Computed values

Task: estimate the r2SCAN result for Ti4ZnAlC2 (No. 187).
Answer: Ti 3d projected DOS at the Fermi level (states/eV per Ti atom) 0.78, Zn 3d projected DOS at the Fermi level (states/eV per Zn atom) 0.017, Al 3p projected DOS at the Fermi level (states/eV per Al atom) 0.16 and C 2p projected DOS at the Fermi level (states/eV per C atom) 0.062